{"formula": "AgCNS", "sg": "P6₃mc, No. 186", "xc": "LDA", "unit cell volume (8 atoms) [Å³]": 163.2}
{"formula": "YSc2N3", "sg": "C2/m", "xc": "r²SCAN", "conventional cell volume [Å³]": 300.9, "number of atoms in the cell": 24}